Calculated properties

PdIn3Sn [C2/m] by DFT-r2SCAN -> mean Bader basin volume (Pd) 21.4 Å³, mean Bader basin volume (In) 24.3 Å³, mean Bader basin volume (Sn) 27.4 Å³
Ti4GeC2Se [#187] by PET-MAD-S 1.6 (machine-learned potential) -> shear modulus (Hill average) 106.6 GPa, Young's modulus (Hill average) 253.7 GPa, elastic constant C11 255.8 GPa, elastic constant C12 69.93 GPa, elastic constant C13 81.78 GPa, elastic constant C33 247.9 GPa
Ba2Pd6AuSb [#12] by DFT-r2SCAN -> absorption of a small sphere in water (400 to 700 nm) 18 μm²/μm³, absorption of a small sphere in water (700 to 1350 nm) 5.4 μm²/μm³
zircon-type scandium arsenate, vacancy on the O sublattice (VO), in the growth regime where the defect forms most readily by r²SCAN with HSE06 band edges (remark: further charges may be stable) -> formation energy with Fermi level in mid gap 0.63 eV